First-principles data

[DFT-r2SCAN] WO3 (Cmcm), +3.6% uniaxial strain along [001]: distance from tungsten to the furthest atom in its first coordination sphere = 2.053 Å, average lateral strain = -0.936 %